Ga$_{16}$Co$_{47}$Sb (Fmm2) / r2SCAN / conventional cell volume 2975 Å³ / number of formula units Z 4
Tl4NiPtBr8 (I4/mmm) / SevenNet-l3i5 (machine-learned potential) / conventional cell volume (28 atoms) 1026 Å³ / volume per atom 36.63 Å³
Zr$_2$Lu$_2$O$_7$ (C2/m) / SevenNet-l3i5+D3(BJ) (machine-learned potential) / conventional cell volume (22 atoms) 345.3 Å³
Hf$_3$MgN (Pm$\bar{3}$m) / r2SCAN / conventional cell volume (5 atoms) 88.30 Å³
RuSnBa$_2$O$_6$ (P4/mmm) / PBEsol / conventional cell volume (Z = 1) 134.0 Å³ / volume per atom 13.40 Å³
Al$_2$Si$_2$O$_7$ (C2/c) / r2SCAN / conventional cell volume (44 atoms) 462.0 Å³
Hf3ZrC4 (R-3m) / PET-OMat-S (machine-learned potential) / conventional cell volume (hexagonal axes, 24 atoms) 303.7 Å³ / volume per atom 12.66 Å³
AuNbTi (P4/nmm) / LDA / conventional cell volume (Z = 2) 98.16 Å³
AsS (C2/c) / HSE06+D3 / conventional cell volume 863.0 Å³ / number of atoms in the cell 32
RbK4AuBi2 (R-3m) / vdW-DF-cx / conventional cell volume (hexagonal axes, Z = 3) 928.6 Å³
α-PbO2-type SnO$_2$ / PBEsol / conventional cell volume (Z = 4) 143.2 Å³
Al$_3$CoRh$_2$ (P4/mmm) / r2SCAN / conventional cell volume (6 atoms) 75.74 Å³
Co$_6$ZrGe$_6$ (P6/mmm) / PET-MAD-S 1.6 (machine-learned potential) / conventional cell volume (13 atoms) 167.5 Å³
Ga$_3$In$_3$As$_4$P$_2$ (P3m1) / PET-MAD-S 1.6 (machine-learned potential) / conventional cell volume (12 atoms) 296.7 Å³ / volume per atom 24.73 Å³
HfTe$_2$ (P$\bar{3}$m1) / rev-vdW-DF2 / conventional cell volume 92.04 Å³ / number of formula units Z 1
C$_2$N$_2$Te$_2$ (P2$_1$2$_1$2$_1$) / PET-OMAD-S+D3(BJ) (machine-learned potential) / conventional cell volume 515.3 Å³ / number of atoms in the cell 24
RuUGe (Pnma) / r2SCAN / conventional cell volume 226.2 Å³ / number of atoms in the cell 12 / volume per atom 18.85 Å³
InAl3P4 (I-42m) / PBEsol / conventional cell volume 344.0 Å³ / number of formula units Z 2 / volume per atom 21.50 Å³
IrV$_2$Ti$_2$ (I4/mmm) / LAK / conventional cell volume (10 atoms) 150.3 Å³
Pt$_2$Zr$_3$Hf (P4mm) / PBEsol / conventional cell volume 115.4 Å³ / number of formula units Z 1
ordered CdSe$_{0.5}$Te$_{0.5}$ (R$\bar{3}$m) / PBE / conventional cell volume (hexagonal axes) 316.1 Å³ / number of atoms in the cell 12
LiPtIn2 (Cmcm) / r2SCAN / conventional cell volume (Z = 4) 325.3 Å³
FePtNi6 (Fm-3m) / MACE-MPA-0 (machine-learned potential) / conventional cell volume (32 atoms) 376.7 Å³ / volume per atom 11.77 Å³
Cu$_2$GeO$_3$ (Cc) / HSE06 / conventional cell volume 309.4 Å³ / number of formula units Z 4
HB$_2$O$_2$ (I$\bar{4}$2d) / PBE / conventional cell volume 1304 Å³ / number of formula units Z 8 / volume per atom 32.59 Å³
PdPtAuZn (F-43m) / r2SCAN / conventional cell volume 245.8 Å³ / number of atoms in the cell 16 / volume per atom 15.36 Å³
MnFeSi2 (P21) / r2SCAN / conventional cell volume 90.80 Å³ / number of formula units Z 2
AuTl$_2$AsSe$_4$ (I$\bar{4}$2m) / r2SCAN+rVV10 / conventional cell volume 423.7 Å³ / number of formula units Z 2 / volume per atom 26.48 Å³
NiCoSiS$_4$ (Cm) / MACE-MPA-0 (machine-learned potential) / conventional cell volume 228.1 Å³ / number of formula units Z 2
GaBaSbF (P4/nmm) / r2SCAN+SOC / conventional cell volume (Z = 2) 199.0 Å³
Sc2Sn2O7 (P21/c) / r2SCAN / conventional cell volume (22 atoms) 302.9 Å³
SnPbSSe (Cm) / rev-vdW-DF2 / conventional cell volume (Z = 4) 427.5 Å³